First-principles data

We ran r2SCAN on tetragonal Pt$_5$TaTi$_2$ (#123) and found that its unit cell volume is 123.8 Å³, its number of atoms in the cell is 8 and its volume per atom is 15.47 Å³.
We ran PBEsol on cubic iron (#225) (remark: doubtful) and found that its unit cell volume is 39.98 Å³ and its number of atoms in the cell is 4.
When In2Ga3N5 (I-4m2) is calculated with BEEF-vdW, the unit-cell volume (20 atoms) is 270.7 Å³.
We ran PET-MAD-S 1.6 (machine-learned potential) on orthorhombic magnesium tetraboride (#62) and found that its unit-cell volume is 179.2 Å³ and its number of atoms in the cell is 20.
We ran WC on BaGeS2 (Pm) and found that its conventional cell volume (4 atoms) is 101.8 Å³.
We ran r2SCAN on Ba3Hg10In (Immm) and found that its volume of the conventional unit cell (28 atoms) is 804.7 Å³.
We ran SevenNet-l3i5 (machine-learned potential) on NbCoNiAl (P42/mmc) and found that its unit cell volume (Z = 2) is 106.9 Å³.
We ran PBE on HoCoO3 (Pnma) and found that its conventional cell volume is 207.6 Å³, its number of atoms in the cell is 20 and its volume per atom is 10.38 Å³.
We ran MACE-MPA-0 (machine-learned potential) on Pb2ZrTiO6 (Fm-3m) and found that its cell volume is 545.9 Å³, its number of atoms in the cell is 40 and its volume per atom is 13.65 Å³.
When monoclinic AsGa$_4$P$_2$Sb (#8) is calculated with PBEsol, the volume of the conventional unit cell is 363.1 Å³, the number of formula units Z is 2 and the volume per atom is 22.70 Å³.
We ran PBEsol on trigonal BaO$_9$PbSr$_2$Zr$_2$ (#156) and found that its cell volume V (15 atoms) is 219.2 Å³.
When monoclinic As$_2$Sc$_4$Se$_3$ (#12) is calculated with BEEF-vdW, the volume of the unit cell (Z = 2) is 426.9 Å³ and the volume per atom is 23.72 Å³.
We ran r2SCAN on tetragonal Al$_2$IrMn$_2$PtZn$_2$ (#115) and found that its conventional cell volume (8 atoms) is 112.8 Å³.
We ran r2SCAN+U on orthorhombic Cu$_6$O$_{17}$S$_6$Sr$_7$Ti$_6$ (#71) and found that its unit cell volume (Z = 2) is 1158 Å³.
When NiS2 (Fd-3m) is calculated with r2SCAN+rVV10, the unit-cell volume is 813.6 Å³ and the number of atoms in the cell is 48.
When tetragonal OSSn$_2$ (#115) is calculated with rev-vdW-DF2, the unit cell volume (4 atoms) is 88.36 Å³.
We ran r2SCAN on orthorhombic Al$_5$Co$_6$Mn (#65) and found that its cell volume (24 atoms) is 273.6 Å³.
We ran PBEsol on orthorhombic CHf$_3$N$_3$Ti (#47) and found that its conventional cell volume is 89.36 Å³ and its number of atoms in the cell is 8.
When monoclinic P$_2$SrTl$_2$ (#12) is calculated with HSE06, the cell volume V is 276.0 Å³, the number of formula units Z is 2 and the volume per atom is 27.60 Å³.
When tetragonal Al$_3$Co$_2$Ni (#123) is calculated with PBEsol, the cell volume V is 68.51 Å³ and the number of formula units Z is 1.
When Ti6PdAs2 (P-62m) is calculated with PBEsol, the cell volume V is 142.3 Å³ and the number of atoms in the cell is 9.
When orthorhombic Al$_2$CuNi (#44) is calculated with EAM (force field) (remark: doubtful: it relaxed to a cell whose proportions differ from the given one's by over 8%), the unit cell volume (Z = 2) is 112.5 Å³.
When monoclinic CdHgMg$_3$SeTe$_4$ (#8) is calculated with HSE06, the unit-cell volume is 658.9 Å³ and the number of atoms in the cell is 20.
We ran PET-OMat-S (machine-learned potential) on trigonal Ge$_3$PbSi$_2$ (#156) and found that its cell volume is 151.9 Å³ and its number of atoms in the cell is 6.